La₃Ni₇B₂ (R3̄m) | r2SCAN | computed band gap 0.0 eV